Simulation summary

Crystal; Symmetry; Case; Method; Remark; Result
Cu4SnP10; R3m; Si on P's site, site 9b at 0.17 0.83 0.33, in the growth that favours it most; r2SCAN with HSE06 band edges; -; "formation energy with Fermi level at valence band top (charge 0) 1.65 eV; formation energy with Fermi level at valence band top (charge -1) 1.67 eV"
VGaO₄; Cmcm, No. 63; vanadium antisite on the Ga site, in the growth that favours it most; r2SCAN with HSE06 band edges; -; "formation energy with Fermi level at valence band top (charge +2) -3.35 eV; formation energy with Fermi level at valence band top (charge +1) -2.14 eV; formation energy with Fermi level at valence band top (charge -1) 4.01 eV"
SmSeO₃Cl; Pnma, No. 62; Cl vacancy defect (Vac_Cl), in equilibrium with the phases into which the crystal would decompose; r2SCAN with HSE06 band edges; further charges may be stable; formation energy with Fermi level at valence band top (charge +1) -1.14 eV
CuSrAs; P6₃/mmc, No. 194; Cu interstitial (Cuᵢ), in the growth that favours it most; r2SCAN with HSE06 band edges; -; "formation energy with Fermi level at valence band top (charge +2) 3.10 eV; formation energy with Fermi level at valence band top (charge +1) 2.31 eV; formation energy with Fermi level at valence band top (charge 0) 2.72 eV; formation energy with Fermi level at valence band top (charge -1) 2.84 eV"
HfCu₂Te₂Se; C2/m, No. 12; N incorporated on the Se sublattice (N_Se), in the growth that favours it most; r2SCAN with HSE06 band edges; -; "formation energy with Fermi level at valence band top (charge 0) 1.80 eV; formation energy with Fermi level at valence band top (charge -1) 1.82 eV"
Te₂O₃F₂; P1̄, No. 2; S incorporated on the F sublattice (S_F), site 2i at 0.18 0.46 0.71, in the growth that favours it most; r2SCAN+rVV10 with HSE06 band edges; further charges may be stable; "formation energy with Fermi level at valence band top (charge +3) -1.89 eV; formation energy with Fermi level at valence band top (charge 0) 2.44 eV; formation energy with Fermi level at valence band top (charge -1) 4.23 eV"
B6P; R-3m; As on P's site, in the growth that favours it most; r2SCAN with HSE06 band edges; -; formation energy with Fermi level at valence band top (charge 0) 0.10 eV
NdSF; P4/nmm; N on S's site, in the growth that favours it most; r2SCAN with HSE06 band edges; further charges may be stable; "formation energy with Fermi level at valence band top (charge +3) 0.75 eV; formation energy with Fermi level at valence band top (charge +2) 0.38 eV; formation energy with Fermi level at valence band top (charge +1) 1.34 eV; formation energy with Fermi level at valence band top (charge 0) 2.22 eV; formation energy with Fermi level at valence band top (charge -1) 3.43 eV"
smithsonite (ZnCO₃); R3̄c, No. 167; N incorporated on the O sublattice (N_O), in the growth that favours it most; r2SCAN with HSE06 band edges; -; "formation energy with Fermi level at valence band top (charge +1) 2.28 eV; formation energy with Fermi level at valence band top (charge 0) 2.77 eV; formation energy with Fermi level at valence band top (charge -1) 5.25 eV"
monoclinic NbAlO₄; -; Mg incorporated on the Al sublattice (Mg_Al), in the growth that favours it most; r2SCAN with HSE06 band edges; further charges may be stable; "formation energy with Fermi level at valence band top (charge 0) 2.05 eV; formation energy with Fermi level at valence band top (charge -1) 3.49 eV"
CdS; P6₃mc, No. 186; N incorporated on the S sublattice (N_S), site 2b at 1/3 2/3 0.44, in the growth that favours it most; r2SCAN+rVV10 with HSE06 band edges; -; "formation energy with Fermi level at valence band top (charge +3) 2.71 eV; formation energy with Fermi level at valence band top (charge +2) 2.83 eV; formation energy with Fermi level at valence band top (charge 0) 3.40 eV; formation energy with Fermi level at valence band top (charge -1) 4.10 eV"
Ag₄P₂S₇; C2/c, No. 15; Cl incorporated on the S sublattice (Cl_S), site 8f at 0.0 0.37 0.6, in the growth that favours it most; r2SCAN with HSE06 band edges; -; "formation energy with Fermi level at valence band top (charge +1) -0.14 eV; formation energy with Fermi level at valence band top (charge 0) 1.55 eV; formation energy with Fermi level at valence band top (charge -1) 2.92 eV"
Bi₂Ba₂O₅; P2₁/c, No. 14; H at an interstitial site (Hᵢ), in the growth that favours it most; r2SCAN with HSE06 band edges; -; "formation energy with Fermi level at valence band top (charge +1) -1.43 eV; formation energy with Fermi level at valence band top (charge -1) 3.89 eV"
Ga₄CdSb₄Se; R3m, No. 160; Sb antisite on the Se site (Sb_Se), in the growth that favours it most; r2SCAN+rVV10 with HSE06 band edges; -; "formation energy with Fermi level at valence band top (charge 0) 0.66 eV; formation energy with Fermi level at valence band top (charge -1) 0.68 eV"
Be₃SrO₄; P6̄2c, No. 190; Sr vacancy defect (Vac_Sr), in the growth that favours it most; r2SCAN with HSE06 band edges; further charges may be stable; "formation energy with Fermi level at valence band top (charge -1) 5.14 eV; formation energy with Fermi level at valence band top (charge -2) 7.23 eV"
HgCd3Te4; P-4m2; Li on Cd's site, site 1d at 0 0 0.5, in the growth that favours it most; r2SCAN+rVV10 with HSE06 band edges; -; "formation energy with Fermi level at valence band top (charge +1) 1.32 eV; formation energy with Fermi level at valence band top (charge 0) 0.75 eV; formation energy with Fermi level at valence band top (charge -1) 0.78 eV"
K2NiF4-type Ca₂SiO₄; -; Ca vacancy defect (Vac_Ca), in the growth that favours it most; r2SCAN with HSE06 band edges; -; "formation energy with Fermi level at valence band top (charge +2) 3.34 eV; formation energy with Fermi level at valence band top (charge +1) 3.42 eV; formation energy with Fermi level at valence band top (charge -1) 4.55 eV; formation energy with Fermi level at valence band top (charge -2) 5.92 eV"
clinoenstatite (MgSiO₃); P2₁/c, No. 14; Si antisite on the Mg site (Si_Mg), site 4e at 0.24 0.01 0.46, in the growth that favours it most; r2SCAN with HSE06 band edges; further charges may be stable; "formation energy with Fermi level at valence band top (charge +2) -4.93 eV; formation energy with Fermi level at valence band top (charge +1) -0.94 eV; formation energy with Fermi level at valence band top (charge 0) 3.59 eV"
MgZnO2; R-3m; Li on Mg's site, in the growth that favours it most; r2SCAN with HSE06 band edges; further charges may be stable; "formation energy with Fermi level at valence band top (charge +1) 1.59 eV; formation energy with Fermi level at valence band top (charge 0) 1.12 eV; formation energy with Fermi level at valence band top (charge -1) 2.00 eV"
antiperovskite Ca3BiN; Pm-3m; La on Ca's site, in the growth that favours it most; r2SCAN with HSE06 band edges; -; "formation energy with Fermi level at valence band top (charge +1) -0.90 eV; formation energy with Fermi level at valence band top (charge 0) 0.15 eV"
InAgTeS; Cc, No. 9; Ag vacancy defect (Vac_Ag), in the growth that favours it most; r2SCAN+rVV10 with HSE06 band edges; -; "formation energy with Fermi level at valence band top (charge 0) 0.92 eV; formation energy with Fermi level at valence band top (charge -1) 0.96 eV"
MoAl₂O₆; P4₂/mnm, No. 136; N incorporated on the O sublattice (N_O), site 8j at 0.3 0.3 0.33, in the growth that favours it most; r2SCAN with HSE06 band edges; -; "formation energy with Fermi level at valence band top (charge +3) 1.47 eV; formation energy with Fermi level at valence band top (charge +2) 2.47 eV; formation energy with Fermi level at valence band top (charge 0) 3.71 eV; formation energy with Fermi level at valence band top (charge -1) 4.74 eV"
CuBSeS; Cc; Cu vacancy, in the growth that favours it most; r2SCAN with HSE06 band edges; -; "formation energy with Fermi level at valence band top (charge 0) 0.51 eV; formation energy with Fermi level at valence band top (charge -1) 0.58 eV"
Bi₂Se₃O₉; P2₁/c, No. 14; Sn incorporated on the Bi sublattice (Sn_Bi), site 4e at 0.33 0.13 0.69, in the growth that favours it most; r2SCAN with HSE06 band edges; -; "formation energy with Fermi level at valence band top (charge 0) 2.14 eV; formation energy with Fermi level at valence band top (charge -1) 4.18 eV"
Ta₆Sr₃Si₄O₂₆; P6̄2m, No. 189; F incorporated on the O sublattice (F_O), site 3f at 0.78 0 0, in the growth that favours it most; r2SCAN with HSE06 band edges; further charges may be stable; "formation energy with Fermi level at valence band top (charge +1) -4.03 eV; formation energy with Fermi level at valence band top (charge 0) 0.61 eV"
β-SrCN₂; -; Cu at an interstitial site (Cuᵢ), in the growth that favours it most; r2SCAN with HSE06 band edges; further charges may be stable; "formation energy with Fermi level at valence band top (charge +2) 0.09 eV; formation energy with Fermi level at valence band top (charge +1) 0.14 eV; formation energy with Fermi level at valence band top (charge 0) 3.57 eV; formation energy with Fermi level at valence band top (charge -1) 6.93 eV"
Na3Tm2InSe6; C2/m; Mg on Tm's site, in the growth that favours it most; r2SCAN+rVV10 with HSE06 band edges; further charges may be stable; "formation energy with Fermi level at valence band top (charge +1) 0.66 eV; formation energy with Fermi level at valence band top (charge 0) 0.57 eV; formation energy with Fermi level at valence band top (charge -1) 0.93 eV"
Mo₄Y₂O₁₅; P2₁/c, No. 14; C incorporated on the O sublattice (C_O), site 4e at 0.26 0.64 0.38, in the growth that favours it most; r2SCAN with HSE06 band edges; further charges may be stable; formation energy with Fermi level at valence band top (charge -2) 14.51 eV
ZrF4; P21/c; O on F's site, site 4e at 0.01 0.04 0.71, in the growth that favours it most; r2SCAN with HSE06 band edges; -; "formation energy with Fermi level at valence band top (charge +2) -1.14 eV; formation energy with Fermi level at valence band top (charge 0) 1.82 eV; formation energy with Fermi level at valence band top (charge -1) 5.35 eV"
wolframite-type MoMgO₄; P2/c, No. 13; N incorporated on the O sublattice (N_O), site 4g at 0.24 0.12 0.6, in the growth that favours it most; r2SCAN with HSE06 band edges; further charges may be stable; "formation energy with Fermi level at valence band top (charge +3) -1.40 eV; formation energy with Fermi level at valence band top (charge +2) -0.08 eV; formation energy with Fermi level at valence band top (charge +1) 1.74 eV; formation energy with Fermi level at valence band top (charge 0) 3.62 eV; formation energy with Fermi level at valence band top (charge -1) 5.33 eV"
ScYO₃; Ibca, No. 73; Sc interstitial (Scᵢ), in the growth that favours it most; r2SCAN with HSE06 band edges; -; "formation energy with Fermi level at valence band top (charge +3) -9.46 eV; formation energy with Fermi level at valence band top (charge +2) -5.46 eV; formation energy with Fermi level at valence band top (charge 0) 3.63 eV; formation energy with Fermi level at valence band top (charge -1) 8.51 eV; formation energy with Fermi level at valence band top (charge -2) 13.58 eV"
Sb₂S₃; C2/m, No. 12; Te incorporated on the Sb sublattice (Te_Sb), site 4i at 0.13 0 0.49, in the growth that favours it most; r2SCAN+rVV10 with HSE06 band edges; -; "formation energy with Fermi level at valence band top (charge +1) -0.05 eV; formation energy with Fermi level at valence band top (charge 0) 1.14 eV; formation energy with Fermi level at valence band top (charge -1) 1.99 eV"